2H-WSeS (P63mc); the Wannier-Mott model (on r2SCAN's masses and permittivity); exciton Bohr radius (Wannier-Mott model): 16.5 Å; exciton binding energy Eb (Wannier–Mott model): 0.041 eV
2H-molybdenum sulfide selenide (P63mc); the Wannier-Mott model (on r2SCAN's masses and permittivity); exciton Bohr radius (Wannier-Mott model): 11.1 Å; exciton binding energy Eb (Wannier–Mott model): 0.062 eV
ZnCdS2 (P-4m2); the Wannier-Mott model (on r2SCAN's masses and permittivity); exciton Bohr radius (Wannier-Mott model): 24.3 Å; exciton binding energy Eb (Wannier–Mott model): 0.054 eV